DFT results

Sb₃Te [Pmm2, no. 25] by r²SCAN+rVV10 -> interband ε2 (0.5 eV) 97, interband ε2 (0.75 eV) 96, interband ε2 (1 eV) 49, interband ε2 (1.25 eV) 62, interband ε2 (1.5 eV) 33, interband ε2 (2 eV) 17
Sr₂LaNbO₆ [C2/m, no. 12] by r²SCAN with spin–orbit coupling -> valence spin splitting 0.00 meV, valence spin splitting coefficient α 0.00 eV Å, conduction spin splitting 0.00 meV, conduction spin splitting coefficient α 0.00 eV Å
Ti8GeSi7 [P-1], neutral Ge vacancy, Ge-rich by r2SCAN -> unrelaxed formation energy 2.67 eV
CrTiS₄ [P2/m, no. 10] by r²SCAN+rVV10 -> site moments (Cr) 2.37 μB, site moments (Ti) 0.07 μB
Ca₂In₃ [Fdd2, no. 43], In-site Mg (MgIn) (site 1 of 2), 1 in 18 by r2SCAN -> density of states within about 0.4 eV of the Fermi level 0.469 states/eV per atom
TiZnIn₂ [P4/mmm, no. 123] by PBEsol -> bulk modulus 96 GPa
CaCl₂ [Pbcn, no. 60] by r²SCAN+rVV10 -> elastic constant (C11) 40.6 GPa, elastic constant (C12) 30.4 GPa, elastic constant (C13) 27.3 GPa, elastic constant (C22) 47.5 GPa, elastic constant (C23) 24.1 GPa, elastic constant (C33) 52.5 GPa
Y3ONSe2 [C2/m] by r2SCAN -> static permittivity 14.9
ordered PbZr₀.₅Ti₀.₅O₃ [R3m, no. 160], Pb-site Au (AuPb) (site 2 of 2), 1 in 8 by MACE-MPA-0 (machine-learned potential) -> substitution energy 3.59 eV
Zr₂SnSe₆ [C2/m, no. 12] by HSE06 -> calculated smallest direct gap 1.339 eV, hole mass (harmonic mean over directions) 0.423 m_e
Al6Ge5 [R-3c], electrons by HSE06 with spin–orbit coupling -> highest power factor over relaxation time (300 K) 34 ×10¹⁰ W/(m K² s), highest power factor over relaxation time (600 K) 78 ×10¹⁰ W/(m K² s), highest power factor over relaxation time (900 K) 110 ×10¹⁰ W/(m K² s)
ordered AgCd₀.₅Zn₁.₅GaS₄ [P1, no. 1], -3% uniaxial strain along [010] by r2SCAN -> calculated band gap 1.96 eV
CCl3F3Ge [C2/m] by SOGGA11 (remark: doubtful) -> mean electron mass 2.15 m_e
TlCeI₄ [C2/m, no. 12] by r²SCAN+rVV10 -> effective density of valence states at 300 K 2.3e+21 per cm³, distance to the next valence band of its spin 0.57 eV, distance to the valence top of the other spin 0.58 eV
HgMoO4 [C2/c], +2.4% uniaxial strain along [100], other dimensions held by PBEsol -> lowest optical phonon at the zone centre (negative if imaginary) 58.43 cm⁻¹, mean electronic relative permittivity 5.540, long-wavelength refractive index (mean over directions) 2.354
VCrMnIr [F4̄3m, no. 216] by r2SCAN -> absorption of a small sphere in water (400 to 700 nm) 8.3 μm²/μm³, absorption of a small sphere in water (700 to 1350 nm) 3.2 μm²/μm³